Computed values

Task: estimate the r2SCAN+rVV10 result for In₃Se₂S₂ (C2/m).
Answer: imaginary part of the interband dielectric function at 0.5 eV 8.7, imaginary part of the interband dielectric function at 0.75 eV 6.3, imaginary part of the interband dielectric function at 1 eV 5.4, imaginary part of the interband dielectric function at 1.25 eV 3.6, imaginary part of the interband dielectric function at 1.5 eV 2.6 and imaginary part of the interband dielectric function at 2 eV 1.3

Q: What does r2SCAN give for CaAg₂Al₃ (P6/mmm)?
A: The imaginary part of the interband dielectric function at 3 eV is 15 and the imaginary part of the interband dielectric function at 5 eV is 4.6.

Q: What does r2SCAN+rVV10 give for Ac3SiSe2 (Immm)?
A: The imaginary part of the interband dielectric function at 3 eV is 5.5 and the imaginary part of the interband dielectric function at 5 eV is 7.2.

Task: estimate the r2SCAN result for LaAuGe (P6₃mc).
Answer: imaginary part of the interband dielectric function at 0.5 eV 6.0, imaginary part of the interband dielectric function at 0.75 eV 5.9, imaginary part of the interband dielectric function at 1 eV 14, imaginary part of the interband dielectric function at 1.25 eV 54, imaginary part of the interband dielectric function at 1.5 eV 33 and imaginary part of the interband dielectric function at 2 eV 16

Q: What does r2SCAN give for Sc₂CuAl (P4/mmm)?
A: The imaginary part of the interband dielectric function at 0.5 eV is 28, the imaginary part of the interband dielectric function at 0.75 eV is 24, the imaginary part of the interband dielectric function at 1 eV is 19, the imaginary part of the interband dielectric function at 1.25 eV is 20, the imaginary part of the interband dielectric function at 1.5 eV is 21 and the imaginary part of the interband dielectric function at 2 eV is 20.

Task: estimate the r2SCAN result for SrAs₂P (C2/m).
Answer: imaginary part of the interband dielectric function at 3 eV 11 and imaginary part of the interband dielectric function at 5 eV 11

Task: estimate the r2SCAN result for CaAu₁₀Sn (Pmmm).
Answer: imaginary part of the interband dielectric function at 3 eV 9.4 and imaginary part of the interband dielectric function at 5 eV 5.0

Q: What does r2SCAN give for Ti2Pt9Sb (P4/mmm)?
A: The imaginary part of the interband dielectric function at 3 eV is 28 and the imaginary part of the interband dielectric function at 5 eV is 7.8.

Task: estimate the r2SCAN result for PrAuPb (P63/mmc).
Answer: imaginary part of the interband dielectric function at 3 eV 14 and imaginary part of the interband dielectric function at 5 eV 8.6

Task: estimate the r2SCAN result for YPd₂Ga₂ (I4/mmm).
Answer: imaginary part of the interband dielectric function at 0.5 eV 70, imaginary part of the interband dielectric function at 0.75 eV 41, imaginary part of the interband dielectric function at 1 eV 31, imaginary part of the interband dielectric function at 1.25 eV 22, imaginary part of the interband dielectric function at 1.5 eV 16 and imaginary part of the interband dielectric function at 2 eV 8.4

Task: estimate the r2SCAN result for Tm₂NiAs₂ (P6₃/mmc).
Answer: imaginary part of the interband dielectric function at 3 eV 10 and imaginary part of the interband dielectric function at 5 eV 8.8

Task: estimate the r2SCAN result for epsilon-Cu₃Sn (Pmmn).
Answer: imaginary part of the interband dielectric function at 0.5 eV 46, imaginary part of the interband dielectric function at 0.75 eV 29, imaginary part of the interband dielectric function at 1 eV 10, imaginary part of the interband dielectric function at 1.25 eV 6.2, imaginary part of the interband dielectric function at 1.5 eV 6.4 and imaginary part of the interband dielectric function at 2 eV 17